Calculated properties

Task: estimate the r²SCAN+DMFT at 600 K with a fixed double counting, paramagnetic result for the Nd-Co-Al compound Nd2Co3Al9 [Cmcm] (remark: 4f levels left out; 4f moments left out).
Answer: energy gap from paramagnetic DMFT 0.0 eV, mass enhancement m*/m from DFT+DMFT 1.15, largest DMFT instantaneous on-site magnetic moment (z component) 1.34 μ_B and maximum persistent local magnetic moment along one axis in the paramagnetic state (DMFT) 0.11 μ_B

Task: estimate the r2SCAN meta-GGA result for Pt3Se2 [R32].
Answer: intensity reflection coefficient at 450 nm 51 %, intensity reflection coefficient at 550 nm 53 %, intensity reflection coefficient at 633 nm 59 % and intensity reflection coefficient at 650 nm 59 %

Q: What does r2SCAN meta-GGA give for indium bismuth telluride (In2BiTe) [R-3m]?
A: The TCR at 300 K is 0.34 % per K, the electrical resistivity at 77 K is 5.3 uOhm cm, the 8 nm wire resistivity at 300 K along the best of three axes is 46 uOhm cm, the electronic mean free path λ at T = 300 K weighted by contribution to the current is 7.5 nm, the Drude momentum relaxation time at 300 K is 6.0 fs and the electronic contribution to the thermal conductivity at 300 K (Wiedemann–Franz law) is 31 W/(m·K).

Q: What does HSE06 hybrid DFT give for Al on Sn's site in Ba3Sn2O7 [I4/mmm]?
A: The charge-state transition level (−1/0) referenced to the VBM is 0.97 eV and the charge-state transition level (−1/0) under the CBM is 2.57 eV.